[r2SCAN meta-GGA] TaPd24Cu2Zn10Al11 in P-3m1, (11-20) surface (remark: on the TaPd12Cu2Zn4Al5 side of (11−20), next to Al, Pd and Ta): barrier to splitting gaseous N2 in r2SCAN = 0.44 eV, barrier to splitting adsorbed N2 in r2SCAN = 1.42 eV, transition-state energy for splitting N2 in r2SCAN = 0.44 eV, energy of N2's fragments side by side in r2SCAN = -1.40 eV
[r2SCAN meta-GGA] YPaC₂ in R3̄m, #166, (101̄4) surface (remark: on (10−14), next to C and Pa): barrier to splitting gaseous N2 in r2SCAN = 0.68 eV